Computed values

TiBe3 (R-3m)
functional: r²SCAN
reflectance (λ = 450 nm): 50 %
reflectance (λ = 550 nm): 51 %
reflectance (λ = 633 nm): 53 %
reflectance (λ = 650 nm): 54 %